Computed values

| Formula | Space group | Case | Functional | Remark | ΔE relative to the I4̄ configuration [meV atom⁻¹] |
|---|---|---|---|---|---|
| Ga1 Li1 Se4 Sn1 | #39 | - | TPSS | doubtful: it includes the strain energy of another functional's geometry | 43.04 |
| Be1 Mg1 P4 Pb1 Sn1 | #39 | - | r2SCANh | doubtful: it includes the strain energy of another functional's geometry | 24.19 |
| Ag1 Cd1 S4 Sb1 | #5 | C2 order | HSE06 | - | 196.9 |